{"compound": "InRbTe₂", "space_group": "#140", "method": "G0W0 with the Wannier-Mott model (from r2SCAN)", "remark": "estimated for the indirect exciton, with the direct one at 2.53 eV, and with the binding by the Wannier-Mott model", "theoretical optical gap E_opt from G_0W_0 plus the Bethe-Salpeter equation [eV]": 2.25}
{"compound": "KCs₂B₆O₁₀Br", "space_group": "#8", "method": "G0W0 with the Bethe-Salpeter equation (from r2SCAN)", "theoretical optical gap E_opt from G_0W_0 plus the Bethe-Salpeter equation [eV]": 7.27, "lowest direct exciton energy (G0W0+BSE) [eV]": 7.27, "theoretical excitonic binding energy entering the optical bandgap [eV]": 0.97}
{"compound": "spinel WNa₂O₄", "method": "G0W0 with the Bethe-Salpeter equation (from r2SCAN)", "theoretical optical gap E_opt from G_0W_0 plus the Bethe-Salpeter equation [eV]": 5.87, "lowest direct exciton energy (G0W0+BSE) [eV]": 5.87, "theoretical excitonic binding energy entering the optical bandgap [eV]": 1.99}